Simulation summary

compound & symmetry & functional & result \\
\hline
SrLa3Co & Cmmm & DFT (r2SCAN) & unit cell volume (20 atoms) 735.4 Å³ \\
PbIn$_2$O$_5$ & Cmcm, No. 63 & DFT (r2SCAN) & unit cell volume (32 atoms) 479.0 Å³ \\
ordered HfSn$_{0.5}$Ge$_{0.5}$O$_4$ & I-4m2, No. 119 & MACE-MPA-0+D3(BJ) (machine-learned potential) & unit cell volume 300.3 Å³; number of atoms in the cell 24; volume per atom 12.51 Å³ \\
Mn$_2$Co$_5$Pt$_3$ & P3m1, No. 156 & PET-OMat-S (machine-learned potential) & unit cell volume (Z = 1) 126.0 Å³; volume per atom 12.60 Å³ \\
GaAlN2 & R3m & DFT (r2SCAN) & unit cell volume (hexagonal axes) 141.0 Å³; number of atoms in the cell 12; volume per atom 11.75 Å³ \\
Tl$_2$ZnSe$_2$S$_2$ & C2, No. 5 & optB86b-vdW & unit cell volume (Z = 2) 368.5 Å³; volume per atom 26.32 Å³ \\
cubic molybdenum monocarbide & Fm-3m, No. 225 & DFT (LDA) & unit cell volume (Z = 4) 80.63 Å³ \\
Hf$_3$SiC & Cmcm, No. 63 & DFT-PBEsol & unit cell volume 321.7 Å³; number of formula units Z 4; volume per atom 16.08 Å³ \\
NbWV2Ge8 & Pmmm & DFT-PBEsol & unit cell volume 178.7 Å³; number of atoms in the cell 12 \\
Al5P2As3 & R3m & DFT (r2SCAN) & unit cell volume (hexagonal axes, 30 atoms) 657.6 Å³ \\
LiAcBi & P4/nmm & r2SCAN+rVV10 & unit cell volume 177.7 Å³; number of formula units Z 2 \\
SrSn$_3$ & P4mm, No. 99 & DFT (r2SCAN) & unit cell volume 120.2 Å³; number of atoms in the cell 4 \\